DFT results

According to DFT-PBEsol, InTiBr6 in R-3 (remark: without LO-TO splitting) has a highest optical phonon frequency at Γ of 224 cm⁻¹. According to DFT-PBEsol, CsGeTaS5 in P-1 (+3.6% (001) biaxial strain) has an atomic volume of 27 Å³ per atom. At the r2SCAN+U level, FeMg2AsO6 in R3 shows an EFG V_zz (Fe) of 2.21 ×10²¹ V/m², a quadrupole asymmetry parameter for iron of 0.02, an EFG V_zz (As) of 1.11 ×10²¹ V/m², a quadrupole asymmetry parameter for arsenic of 0.01, an unsigned quadrupole coupling constant (QCC) of As of 8.33 MHz and a position of the highest-frequency peak in the arsenic NQR spectrum of 4.17 MHz. According to r2SCAN+D4, a (101) slab of chalcopyrite ZnGeSb2 has a γ_surf of 0.7 J m⁻².